Simulation summary

With r²SCAN+U shifted to the HSE06 gap, we obtain for Tb₅V₂O₁₂ (P1̄) (remark: 4f levels left out) a calculated absorption onset energy minus bandgap of 0.00 eV, a direct absorption edge (α = 10 μm⁻¹) of 1.74 eV, an absorption coefficient at 589 nm from direct transitions of 0.26 per μm and an ideal PCE at 0.5 μm absorber thickness (direct transitions only) of 11.5 %.
Calculations on Ce₃WN₆ (Cmc2₁) with r²SCAN shifted to the HSE06 gap yield a calculated absorption onset energy minus bandgap of 0.09 eV, a direct absorption edge (α = 10 μm⁻¹) of 2.68 eV, an absorption coefficient at 589 nm from direct transitions of 0.00 per μm and an ideal PCE at 0.5 μm absorber thickness (direct transitions only) of 11.4 %.
With r²SCAN shifted to the HSE06 gap, we obtain for olivine Fe₂SiS₄ a calculated absorption onset energy minus bandgap of 0.06 eV, a direct absorption edge (α = 10 μm⁻¹) of 2.74 eV, an absorption coefficient at 589 nm from direct transitions of 0.00 per μm and an ideal PCE at 0.5 μm absorber thickness (direct transitions only) of 15.5 %.
Calculations on CsInNpCl6 (P312) with r²SCAN+rVV10 shifted to the HSE06 gap yield a calculated absorption onset energy minus bandgap of 0.02 eV, a direct absorption edge (α = 10 μm⁻¹) of 2.49 eV, an absorption coefficient at 589 nm from direct transitions of 0.00 per μm and an ideal PCE at 0.5 μm absorber thickness (direct transitions only) of 8.6 %.
Calculations on Mn₂O(PO₄) (C2/c) with r²SCAN+U shifted to the HSE06 gap yield a calculated absorption onset energy minus bandgap of 0.03 eV, a direct absorption edge (α = 10 μm⁻¹) of 2.13 eV and an ideal PCE at 0.5 μm absorber thickness (direct transitions only) of 24.7 %.
With r²SCAN+rVV10 shifted to the HSE06 gap, we obtain for NpOBr₂ (Cm) a calculated absorption onset energy minus bandgap of 0.16 eV, a direct absorption edge (α = 10 μm⁻¹) of 2.82 eV, an absorption coefficient at 589 nm from direct transitions of 0.00 per μm and an ideal PCE at 0.5 μm absorber thickness (direct transitions only) of 7.7 %.
With r²SCAN shifted to the HSE06 gap with spin–orbit coupling, we obtain for CsRbTlSb (Imm2) a calculated absorption onset energy minus bandgap of 0.47 eV, a direct absorption edge (α = 10 μm⁻¹) of 1.22 eV, an absorption coefficient at 589 nm from direct transitions of 21 per μm and an ideal PCE at 0.5 μm absorber thickness (direct transitions only) of 1.3 %.
Calculations on GdDyCu₂O₂Se₂ (P4mm) with r²SCAN shifted to the HSE06 gap (remark: 4f levels left out) yield a calculated absorption onset energy minus bandgap of 0.05 eV, a direct absorption edge (α = 10 μm⁻¹) of 3.10 eV, an absorption coefficient at 589 nm from direct transitions of 0.00 per μm and an ideal PCE at 0.5 μm absorber thickness (direct transitions only) of 12.4 %.
Calculations on BiCrO4 (P21/c) with r²SCAN+U+rVV10 shifted to the HSE06 gap yield a calculated absorption onset energy minus bandgap of 0.11 eV, a direct absorption edge (α = 10 μm⁻¹) of 2.60 eV, an absorption coefficient at 589 nm from direct transitions of 0.18 per μm and an ideal PCE at 0.5 μm absorber thickness (direct transitions only) of 17.9 %.
With r²SCAN shifted to the HSE06 gap, we obtain for SrCe₂PN₅ (I4/mcm) a calculated absorption onset energy minus bandgap of 0.36 eV, a direct absorption edge (α = 10 μm⁻¹) of 1.97 eV, an absorption coefficient at 589 nm from direct transitions of 15 per μm and an ideal PCE at 0.5 μm absorber thickness (direct transitions only) of 20.5 %.
Calculations on KLaUS4 (Imma) with r²SCAN+rVV10 shifted to the HSE06 gap yield a calculated absorption onset energy minus bandgap of 0.25 eV, a direct absorption edge (α = 10 μm⁻¹) of 2.85 eV, an absorption coefficient at 589 nm from direct transitions of 0.00 per μm and an ideal PCE at 0.5 μm absorber thickness (direct transitions only) of 7.9 %.
Calculations on Sr₂GeAsN (P2₁/m) with r²SCAN shifted to the HSE06 gap yield a calculated absorption onset energy minus bandgap of 0.64 eV, a direct absorption edge (α = 10 μm⁻¹) of 1.73 eV, an absorption coefficient at 589 nm from direct transitions of 20 per μm and an ideal PCE at 0.5 μm absorber thickness (direct transitions only) of 10.8 %.
Calculations on TlSrSbI₆ (P312) with r²SCAN+rVV10 shifted to the HSE06 gap yield a calculated absorption onset energy minus bandgap of 0.37 eV, a direct absorption edge (α = 10 μm⁻¹) of 2.97 eV, an absorption coefficient at 589 nm from direct transitions of 0.00 per μm and an ideal PCE at 0.5 μm absorber thickness (direct transitions only) of 6.2 %.
With r²SCAN shifted to the HSE06 gap, we obtain for Fe₇Se₈ (P3₁21) a calculated absorption onset energy minus bandgap of 0.13 eV, a direct absorption edge (α = 10 μm⁻¹) of 1.42 eV, an absorption coefficient at 589 nm from direct transitions of 58 per μm and an ideal PCE at 0.5 μm absorber thickness (direct transitions only) of 28.4 %.
With r²SCAN+rVV10 shifted to the HSE06 gap, we obtain for K2NpS4 (I4/mmm) a calculated absorption onset energy minus bandgap of 0.35 eV, a direct absorption edge (α = 10 μm⁻¹) of 1.37 eV, an absorption coefficient at 589 nm from direct transitions of 22 per μm and an ideal PCE at 0.5 μm absorber thickness (direct transitions only) of 24.2 %.
Calculations on FeGeSi₃₀ (P1) with r²SCAN shifted to the HSE06 gap yield a calculated absorption onset energy minus bandgap of 0.29 eV, a direct absorption edge (α = 10 μm⁻¹) of 1.73 eV, an absorption coefficient at 589 nm from direct transitions of 28 per μm and an ideal PCE at 0.5 μm absorber thickness (direct transitions only) of 25.8 %.
With r²SCAN+rVV10 shifted to the HSE06 gap, we obtain for KPdPS₄ (P4₂/mnm) a calculated absorption onset energy minus bandgap of 0.44 eV, a direct absorption edge (α = 10 μm⁻¹) of 3.39 eV, an absorption coefficient at 589 nm from direct transitions of 0.00 per μm and an ideal PCE at 0.5 μm absorber thickness (direct transitions only) of 3.5 %.
Calculations on UB12H12 (P31c) with r²SCAN shifted to the HSE06 gap yield a calculated absorption onset energy minus bandgap of 0.07 eV, a direct absorption edge (α = 10 μm⁻¹) of 1.58 eV, an absorption coefficient at 589 nm from direct transitions of 22 per μm and an ideal PCE at 0.5 μm absorber thickness (direct transitions only) of 29.5 %.
With r²SCAN+rVV10 shifted to the HSE06 gap, we obtain for Rb3BP2 (C2/c) a calculated absorption onset energy minus bandgap of 0.31 eV, a direct absorption edge (α = 10 μm⁻¹) of 2.90 eV, an absorption coefficient at 589 nm from direct transitions of 0.00 per μm and an ideal PCE at 0.5 μm absorber thickness (direct transitions only) of 7.1 %.
With r²SCAN shifted to the HSE06 gap, we obtain for LaYCu2O2S2 (P4mm) a calculated absorption onset energy minus bandgap of 0.07 eV, a direct absorption edge (α = 10 μm⁻¹) of 3.60 eV, an absorption coefficient at 589 nm from direct transitions of 0.00 per μm and an ideal PCE at 0.5 μm absorber thickness (direct transitions only) of 8.1 %.
With r²SCAN shifted to the HSE06 gap, we obtain for KLi₂Pu₂O₇ (C2/m) a calculated absorption onset energy minus bandgap of 0.35 eV, a direct absorption edge (α = 10 μm⁻¹) of 2.29 eV, an absorption coefficient at 589 nm from direct transitions of 0.00 per μm and an ideal PCE at 0.5 μm absorber thickness (direct transitions only) of 14.0 %.
With r²SCAN+rVV10 shifted to the HSE06 gap, we obtain for K₃NpSb₂Se₆ (C2/m) a calculated absorption onset energy minus bandgap of 0.37 eV, a direct absorption edge (α = 10 μm⁻¹) of 3.16 eV, an absorption coefficient at 589 nm from direct transitions of 0.073 per μm and an ideal PCE at 0.5 μm absorber thickness (direct transitions only) of 13.7 %.
With r²SCAN+U shifted to the HSE06 gap, we obtain for BaCoRuO₅ (P1̄) a calculated absorption onset energy minus bandgap of 0.50 eV, a direct absorption edge (α = 10 μm⁻¹) of 2.36 eV, an absorption coefficient at 589 nm from direct transitions of 0.00 per μm and an ideal PCE at 0.5 μm absorber thickness (direct transitions only) of 13.9 %.
With r²SCAN+rVV10 shifted to the HSE06 gap, we obtain for K₂ZnSbH (P2₁/m) a calculated absorption onset energy minus bandgap of 0.05 eV, a direct absorption edge (α = 10 μm⁻¹) of 2.47 eV, an absorption coefficient at 589 nm from direct transitions of 0.00 per μm and an ideal PCE at 0.5 μm absorber thickness (direct transitions only) of 13.8 %.
Calculations on CaSbF6 (R-3) with r²SCAN shifted to the HSE06 gap yield a calculated absorption onset energy minus bandgap of 0.16 eV, a direct absorption edge (α = 10 μm⁻¹) of 1.70 eV, an absorption coefficient at 589 nm from direct transitions of 0.00 per μm and an ideal PCE at 0.5 μm absorber thickness (direct transitions only) of 5.8 %.
Calculations on La₁₀Se₁₉ (P4₂/n) with r²SCAN+rVV10 shifted to the HSE06 gap yield a calculated absorption onset energy minus bandgap of 0.79 eV, a direct absorption edge (α = 10 μm⁻¹) of 1.92 eV and an ideal PCE at 0.5 μm absorber thickness (direct transitions only) of 14.8 %.
Calculations on Mo₃SCl₇ (P3m1) with r²SCAN+U+rVV10 shifted to the HSE06 gap yield a calculated absorption onset energy minus bandgap of 0.68 eV, a direct absorption edge (α = 10 μm⁻¹) of 3.62 eV, an absorption coefficient at 589 nm from direct transitions of 0.00 per μm and an ideal PCE at 0.5 μm absorber thickness (direct transitions only) of 3.6 %.
Calculations on TlNi₃O₆ (C2/m) with r²SCAN+U shifted to the HSE06 gap yield a calculated absorption onset energy minus bandgap of 0.23 eV, a direct absorption edge (α = 10 μm⁻¹) of 2.18 eV, an absorption coefficient at 589 nm from direct transitions of 6.9 per μm and an ideal PCE at 0.5 μm absorber thickness (direct transitions only) of 20.5 %.
With r²SCAN shifted to the HSE06 gap, we obtain for SrBeNpN₃ (P2₁/m) a calculated absorption onset energy minus bandgap of 0.32 eV, a direct absorption edge (α = 10 μm⁻¹) of 2.79 eV, an absorption coefficient at 589 nm from direct transitions of 0.00 per μm and an ideal PCE at 0.5 μm absorber thickness (direct transitions only) of 7.3 %.
Calculations on Rb₂NiPt₂S₄ (Fmmm) with r²SCAN+rVV10 shifted to the HSE06 gap yield a calculated absorption onset energy minus bandgap of 0.10 eV, a direct absorption edge (α = 10 μm⁻¹) of 3.32 eV, an absorption coefficient at 589 nm from direct transitions of 0.00 per μm and an ideal PCE at 0.5 μm absorber thickness (direct transitions only) of 18.3 %.
Calculations on Sm₃Ti₃O₈Se₂ (P2₁/m) with r²SCAN+U shifted to the HSE06 gap (remark: 4f levels left out) yield a calculated absorption onset energy minus bandgap of 0.55 eV, a direct absorption edge (α = 10 μm⁻¹) of 3.87 eV, an absorption coefficient at 589 nm from direct transitions of 0.14 per μm and an ideal PCE at 0.5 μm absorber thickness (direct transitions only) of 14.7 %.
With r²SCAN+rVV10 shifted to the HSE06 gap, we obtain for C13H6F5N (P-1) a calculated absorption onset energy minus bandgap of 0.04 eV, a direct absorption edge (α = 10 μm⁻¹) of 3.20 eV, an absorption coefficient at 589 nm from direct transitions of 0.00 per μm and an ideal PCE at 0.5 μm absorber thickness (direct transitions only) of 3.1 %.